DFT results

crystal  symmetry  functional  result
Mn3Fe3Te2O16  P1  r²SCAN+U  mean Mn Bader volume 7.3 Å^3; mean Fe Bader volume 7.8 Å^3; mean Te Bader volume 8.7 Å^3; mean O Bader volume 13.4 Å^3
Ba2CaMg2  P21/m  DFT-r2SCAN  mean Ba Bader volume 43.4 Å^3; mean Ca Bader volume 25.6 Å^3; mean Mg Bader volume 51.1 Å^3
ScZnGe  Pnma  DFT-r2SCAN  mean Sc Bader volume 12.0 Å^3; mean Zn Bader volume 16.1 Å^3; mean Ge Bader volume 23.8 Å^3
LaZrCo  P4/nmm  DFT-r2SCAN  mean La Bader volume 25.5 Å^3; mean Zr Bader volume 17.0 Å^3; mean Co Bader volume 24.2 Å^3
NbNiRu2  P4/mmm  DFT-r2SCAN  mean Nb Bader volume 11.9 Å^3; mean Ni Bader volume 11.8 Å^3; mean Ru Bader volume 15.5 Å^3
Ca2Pt7  R-3m  DFT-r2SCAN  mean Ca Bader volume 12.9 Å^3; mean Pt Bader volume 19.8 Å^3
Ce5C6Br3  C2/m  DFT-r2SCAN  mean Ce Bader volume 20.3 Å^3; mean C Bader volume 14.5 Å^3; mean Br Bader volume 36.8 Å^3
YSc4Zn5  P4/mmm  DFT-r2SCAN  mean Y Bader volume 17.2 Å^3; mean Sc Bader volume 12.4 Å^3; mean Zn Bader volume 25.2 Å^3
La3YSc4O12  Pm  DFT-r2SCAN  mean La Bader volume 17.9 Å^3; mean Y Bader volume 12.9 Å^3; mean Sc Bader volume 8.1 Å^3; mean O Bader volume 13.5 Å^3
Sr5Ca3Mn7FeO24  Cm  r²SCAN+U  mean Sr Bader volume 14.5 Å^3; mean Ca Bader volume 11.3 Å^3; mean Mn Bader volume 6.5 Å^3; mean Fe Bader volume 6.5 Å^3; mean O Bader volume 11.4 Å^3
Cs12NbIn6As9  P-1  r²SCAN+rVV10  mean Cs Bader volume 38.5 Å^3; mean Nb Bader volume 16.6 Å^3; mean In Bader volume 30.5 Å^3; mean As Bader volume 39.7 Å^3
Sc4NiRu3  P4/mmm  DFT-r2SCAN  mean Sc Bader volume 10.2 Å^3; mean Ni Bader volume 18.9 Å^3; mean Ru Bader volume 23.1 Å^3
C10H9AuBrNS  P-1  r²SCAN+rVV10  mean N Bader volume 10.4 Å^3; mean H Bader volume 6.3 Å^3; mean Au Bader volume 33.1 Å^3; mean C Bader volume 10.4 Å^3; mean S Bader volume 24.0 Å^3; mean Br Bader volume 38.4 Å^3
Zr2Ir3Al9  Cmcm  DFT-r2SCAN  mean Zr Bader volume 15.7 Å^3; mean Ir Bader volume 37.7 Å^3; mean Al Bader volume 8.5 Å^3
C7H7LiO4  P21/c  r²SCAN+rVV10  mean Li Bader volume 3.1 Å^3; mean H Bader volume 4.6 Å^3; mean C Bader volume 10.1 Å^3; mean O Bader volume 17.9 Å^3
Li2EuGeSe2S2  C2  DFT-r2SCAN  mean Li Bader volume 3.9 Å^3; mean Eu Bader volume 21.4 Å^3; mean Ge Bader volume 13.4 Å^3; mean Se Bader volume 35.4 Å^3; mean S Bader volume 32.1 Å^3